Calculations on Lu$_{2}$GeO$_{5}$ in Pnma (at 300 K) with r2SCAN yield a phonon thermal conductivity of 9.0 W/(m·K), a monoisotopic lattice thermal conductivity of 9.0 W/(m·K), a lattice thermal conductivity at a crystallite size of 100 nm of 4.6 W/(m·K), a lattice contribution to the thermal diffusivity of 3.5 mm²/s, a C$_{V}$ of 2.55 MJ/(m³ K) and a heat-capacity-weighted anharmonic linewidth (% of frequency) of 2.1.
Calculations on Mo4Fe25 in I-43m with r2SCAN yield a logarithmic derivative of the magnetic moment with respect to volume of 0.99 and a B of 158 GPa.